Simulation summary

r2SCAN+rVV10 run on Cd1 Cs1 Gd1 Se3 [Cmcm] finished: vibrational entropy (50 K) = 50.4 J/(mol K), vibrational entropy (100 K) = 118.8 J/(mol K), vibrational entropy (200 K) = 210.0 J/(mol K), vibrational entropy (298 K) = 267.6 J/(mol K), vibrational entropy (600 K) = 370.2 J/(mol K), vibrational entropy (1000 K) = 446.4 J/(mol K)
DFT (r2SCAN) run on LiLa2HO3 [Immm] finished: vibrational entropy (50 K) = 10.5 J/(mol K), vibrational entropy (100 K) = 39.9 J/(mol K), vibrational entropy (200 K) = 98.7 J/(mol K), vibrational entropy (298 K) = 147.0 J/(mol K), vibrational entropy (600 K) = 249.2 J/(mol K), vibrational entropy (1000 K) = 332.5 J/(mol K)
DFT (r2SCAN) run on La1 O6 Rh2 [P-31m] finished: vibrational entropy (50 K) = 17.1 J/(mol K), vibrational entropy (100 K) = 52.2 J/(mol K), vibrational entropy (200 K) = 123.3 J/(mol K), vibrational entropy (298 K) = 186.3 J/(mol K), vibrational entropy (600 K) = 322.2 J/(mol K), vibrational entropy (1000 K) = 432.0 J/(mol K)
DFT (r2SCAN) run on Ba3 Hf1 O9 Rh2 [P-3m1] finished: vibrational entropy (50 K) = 26 J/(mol K), vibrational entropy (100 K) = 99 J/(mol K), vibrational entropy (200 K) = 246 J/(mol K), vibrational entropy (298 K) = 362 J/(mol K), vibrational entropy (600 K) = 597 J/(mol K), vibrational entropy (1000 K) = 783 J/(mol K)
DFT (r2SCAN) run on Al1 In1 N2 [I-42d] finished: vibrational entropy (50 K) = 3.6 J/(mol K), vibrational entropy (100 K) = 14.8 J/(mol K), vibrational entropy (200 K) = 40.0 J/(mol K), vibrational entropy (298 K) = 63.6 J/(mol K), vibrational entropy (600 K) = 120.0 J/(mol K), vibrational entropy (1000 K) = 168.0 J/(mol K)
DFT (r2SCAN) run on O6 Ru1 Sc1 Sr1 [P312] finished: vibrational entropy (50 K) = 19.8 J/(mol K), vibrational entropy (100 K) = 59.4 J/(mol K), vibrational entropy (200 K) = 135.0 J/(mol K), vibrational entropy (298 K) = 198.9 J/(mol K), vibrational entropy (600 K) = 335.7 J/(mol K), vibrational entropy (1000 K) = 445.5 J/(mol K)
DFT (r2SCAN) run on H4 K2 Pt1 [P42/mnm] finished: vibrational entropy (50 K) = 28.0 J/(mol K), vibrational entropy (100 K) = 65.8 J/(mol K), vibrational entropy (200 K) = 119.0 J/(mol K), vibrational entropy (298 K) = 156.8 J/(mol K), vibrational entropy (600 K) = 239.4 J/(mol K), vibrational entropy (1000 K) = 313.6 J/(mol K)
DFT (r2SCAN) run on cubic tantalum carbide (TaC) finished: vibrational entropy (50 K) = 3.4 J/(mol K), vibrational entropy (100 K) = 13.0 J/(mol K), vibrational entropy (200 K) = 29.4 J/(mol K), vibrational entropy (298 K) = 42.6 J/(mol K), vibrational entropy (600 K) = 72.0 J/(mol K), vibrational entropy (1000 K) = 96.0 J/(mol K); vs experimental value: standard entropy 10.1 cal/(mol K) (S(298.15 K) - S(0 K))
DFT (r2SCAN) run on KGdP2O7·2H2O [P21/c] finished: vibrational entropy (50 K) = 31 J/(mol K), vibrational entropy (100 K) = 94 J/(mol K), vibrational entropy (200 K) = 206 J/(mol K), vibrational entropy (298 K) = 298 J/(mol K), vibrational entropy (600 K) = 507 J/(mol K), vibrational entropy (1000 K) = 687 J/(mol K)
DFT (r2SCAN) run on indium(I) tetrafluoroborate (InBF4) [Pnma] finished: vibrational entropy (50 K) = 49.8 J/(mol K), vibrational entropy (100 K) = 95.4 J/(mol K), vibrational entropy (200 K) = 153.0 J/(mol K), vibrational entropy (298 K) = 193.8 J/(mol K), vibrational entropy (600 K) = 279.6 J/(mol K), vibrational entropy (1000 K) = 351.0 J/(mol K)
DFT (r2SCAN) run on F4 Na1 Tl1 [P3121] finished: vibrational entropy (50 K) = 16.2 J/(mol K), vibrational entropy (100 K) = 51.6 J/(mol K), vibrational entropy (200 K) = 118.8 J/(mol K), vibrational entropy (298 K) = 169.2 J/(mol K), vibrational entropy (600 K) = 267.6 J/(mol K), vibrational entropy (1000 K) = 342.6 J/(mol K)
DFT (r2SCAN) run on N1 Pd2 Zr4 [Fd-3m] finished: vibrational entropy (50 K) = 23.1 J/(mol K), vibrational entropy (100 K) = 77.0 J/(mol K), vibrational entropy (200 K) = 165.9 J/(mol K), vibrational entropy (298 K) = 227.5 J/(mol K), vibrational entropy (600 K) = 343.7 J/(mol K), vibrational entropy (1000 K) = 431.9 J/(mol K)
DFT (r2SCAN) run on B3 Fe1 Mn1 [Cmcm] finished: vibrational entropy (50 K) = 1.5 J/(mol K), vibrational entropy (100 K) = 11.0 J/(mol K), vibrational entropy (200 K) = 40.0 J/(mol K), vibrational entropy (298 K) = 69.0 J/(mol K), vibrational entropy (600 K) = 138.0 J/(mol K), vibrational entropy (1000 K) = 197.0 J/(mol K)
DFT (r2SCAN) run on Lu2Ge2O7 [P41212] finished: vibrational entropy (50 K) = 15 J/(mol K), vibrational entropy (100 K) = 58 J/(mol K), vibrational entropy (200 K) = 147 J/(mol K), vibrational entropy (298 K) = 222 J/(mol K), vibrational entropy (600 K) = 383 J/(mol K), vibrational entropy (1000 K) = 516 J/(mol K)
DFT (r2SCAN) run on Y1 Zn5 [P6/mmm] finished: vibrational entropy (50 K) = 25.2 J/(mol K), vibrational entropy (100 K) = 81.0 J/(mol K), vibrational entropy (200 K) = 166.8 J/(mol K), vibrational entropy (298 K) = 223.2 J/(mol K), vibrational entropy (600 K) = 325.2 J/(mol K), vibrational entropy (1000 K) = 400.8 J/(mol K)
r2SCAN+U run on Co1 La2 O6 Pt1 [P21/c] finished: vibrational entropy (50 K) = 18 J/(mol K), vibrational entropy (100 K) = 62 J/(mol K), vibrational entropy (200 K) = 153 J/(mol K), vibrational entropy (298 K) = 227 J/(mol K), vibrational entropy (600 K) = 382 J/(mol K), vibrational entropy (1000 K) = 505 J/(mol K)
DFT (r2SCAN) run on Ag1 O6 Pt1 Te1 [C2/c] finished: vibrational entropy (50 K) = 14.4 J/(mol K), vibrational entropy (100 K) = 47.7 J/(mol K), vibrational entropy (200 K) = 116.1 J/(mol K), vibrational entropy (298 K) = 175.5 J/(mol K), vibrational entropy (600 K) = 308.7 J/(mol K), vibrational entropy (1000 K) = 417.6 J/(mol K)
r2SCAN+rVV10 run on BaSrTe2 [P4/mmm] finished: vibrational entropy (50 K) = 37.2 J/(mol K), vibrational entropy (100 K) = 89.2 J/(mol K), vibrational entropy (200 K) = 153.2 J/(mol K), vibrational entropy (298 K) = 192.0 J/(mol K), vibrational entropy (600 K) = 261.2 J/(mol K), vibrational entropy (1000 K) = 312.0 J/(mol K)
r2SCAN+rVV10 run on ABBF (NH4Be2(BO3)F2) [R3] finished: vibrational entropy (50 K) = 9 J/(mol K), vibrational entropy (100 K) = 35 J/(mol K), vibrational entropy (200 K) = 96 J/(mol K), vibrational entropy (298 K) = 152 J/(mol K), vibrational entropy (600 K) = 289 J/(mol K), vibrational entropy (1000 K) = 416 J/(mol K)
DFT (r2SCAN) run on Cu1 S4 Y1 Zr1 [Imma] finished: vibrational entropy (50 K) = 20.3 J/(mol K), vibrational entropy (100 K) = 65.8 J/(mol K), vibrational entropy (200 K) = 150.5 J/(mol K), vibrational entropy (298 K) = 211.4 J/(mol K), vibrational entropy (600 K) = 328.3 J/(mol K), vibrational entropy (1000 K) = 415.8 J/(mol K)
r2SCAN+rVV10 run on Ga2 Mg1 Te4 [I-4] finished: vibrational entropy (50 K) = 51.1 J/(mol K), vibrational entropy (100 K) = 119.7 J/(mol K), vibrational entropy (200 K) = 219.1 J/(mol K), vibrational entropy (298 K) = 284.2 J/(mol K), vibrational entropy (600 K) = 403.2 J/(mol K), vibrational entropy (1000 K) = 491.4 J/(mol K)
DFT (r2SCAN) run on barium hexahydroxocuprate(II) (Ba2Cu(OH)6) [P21/c] finished: vibrational entropy (50 K) = 27 J/(mol K), vibrational entropy (100 K) = 82 J/(mol K), vibrational entropy (200 K) = 188 J/(mol K), vibrational entropy (298 K) = 272 J/(mol K), vibrational entropy (600 K) = 454 J/(mol K), vibrational entropy (1000 K) = 610 J/(mol K)
r2SCAN+rVV10 run on As1 Cu1 S2 [Pnma] finished: vibrational entropy (50 K) = 16.0 J/(mol K), vibrational entropy (100 K) = 44.4 J/(mol K), vibrational entropy (200 K) = 93.6 J/(mol K), vibrational entropy (298 K) = 128.4 J/(mol K), vibrational entropy (600 K) = 194.8 J/(mol K), vibrational entropy (1000 K) = 245.2 J/(mol K)
DFT (r2SCAN) run on O6 Pt1 Ru1 Sr2 [C2/m] finished: vibrational entropy (50 K) = 18 J/(mol K), vibrational entropy (100 K) = 63 J/(mol K), vibrational entropy (200 K) = 153 J/(mol K), vibrational entropy (298 K) = 226 J/(mol K), vibrational entropy (600 K) = 379 J/(mol K), vibrational entropy (1000 K) = 501 J/(mol K)
r2SCAN+rVV10 run on Ba1 Ga2 Se4 [Cccm] finished: vibrational entropy (50 K) = 42.7 J/(mol K), vibrational entropy (100 K) = 109.2 J/(mol K), vibrational entropy (200 K) = 207.2 J/(mol K), vibrational entropy (298 K) = 272.3 J/(mol K), vibrational entropy (600 K) = 391.3 J/(mol K), vibrational entropy (1000 K) = 479.5 J/(mol K)
r2SCAN+rVV10 run on TlGeS2 [Pnma] finished: vibrational entropy (50 K) = 36.0 J/(mol K), vibrational entropy (100 K) = 73.2 J/(mol K), vibrational entropy (200 K) = 125.6 J/(mol K), vibrational entropy (298 K) = 161.2 J/(mol K), vibrational entropy (600 K) = 228.0 J/(mol K), vibrational entropy (1000 K) = 278.4 J/(mol K)
DFT (r2SCAN) run on Al2 Ge2 O7 [C2/c] finished: vibrational entropy (50 K) = 8 J/(mol K), vibrational entropy (100 K) = 35 J/(mol K), vibrational entropy (200 K) = 103 J/(mol K), vibrational entropy (298 K) = 167 J/(mol K), vibrational entropy (600 K) = 318 J/(mol K), vibrational entropy (1000 K) = 448 J/(mol K)
DFT (r2SCAN) run on molybdenum triboride (MoB3) [R-3m] finished: vibrational entropy (50 K) = 0.8 J/(mol K), vibrational entropy (100 K) = 5.6 J/(mol K), vibrational entropy (200 K) = 22.4 J/(mol K), vibrational entropy (298 K) = 41.6 J/(mol K), vibrational entropy (600 K) = 92.4 J/(mol K), vibrational entropy (1000 K) = 138.4 J/(mol K)
DFT (r2SCAN) run on Ba10(PO4)6S [P-3] finished: vibrational entropy (50 K) = 127 J/(mol K), vibrational entropy (100 K) = 353 J/(mol K), vibrational entropy (200 K) = 722 J/(mol K), vibrational entropy (298 K) = 992 J/(mol K), vibrational entropy (600 K) = 1578 J/(mol K), vibrational entropy (1000 K) = 2066 J/(mol K)
DFT (r2SCAN) run on rhombohedral lanthanum gallate (LaGaO3) finished: vibrational entropy (50 K) = 7.5 J/(mol K), vibrational entropy (100 K) = 28.5 J/(mol K), vibrational entropy (200 K) = 73.0 J/(mol K), vibrational entropy (298 K) = 110.0 J/(mol K), vibrational entropy (600 K) = 187.0 J/(mol K), vibrational entropy (1000 K) = 248.5 J/(mol K)
r2SCAN+rVV10 run on potassium hydrogen oxalate (KHC2O4) [P21/c] finished: vibrational entropy (50 K) = 17.6 J/(mol K), vibrational entropy (100 K) = 50.4 J/(mol K), vibrational entropy (200 K) = 104.0 J/(mol K), vibrational entropy (298 K) = 144.8 J/(mol K), vibrational entropy (600 K) = 236.8 J/(mol K), vibrational entropy (1000 K) = 320.8 J/(mol K)
DFT (r2SCAN) run on Gd2 O4 Sr1 [Pnma] finished: vibrational entropy (50 K) = 14.7 J/(mol K), vibrational entropy (100 K) = 51.8 J/(mol K), vibrational entropy (200 K) = 123.2 J/(mol K), vibrational entropy (298 K) = 179.2 J/(mol K), vibrational entropy (600 K) = 291.2 J/(mol K), vibrational entropy (1000 K) = 378.0 J/(mol K)